Sc5Zn2Bi in I4/mcm, no. 140 was studied in r2SCAN, where its spectral reflectance R(λ) at 450 nm equals 39 %, its spectral reflectance R(λ) at 550 nm equals 40 %, its spectral reflectance R(λ) at 633 nm equals 47 % and its spectral reflectance R(λ) at 650 nm equals 50 %.